Simulation summary

r2SCAN predicts that monoclinic NaBaP3O6N3H3 (C2/m, no. 12) has a vibrational entropy (50 K) of 26 J/(mol K), a vibrational entropy (100 K) of 78 J/(mol K), a vibrational entropy (200 K) of 180 J/(mol K), a vibrational entropy (298 K) of 267 J/(mol K), a vibrational entropy (600 K) of 471 J/(mol K) and a vibrational entropy (1000 K) of 653 J/(mol K).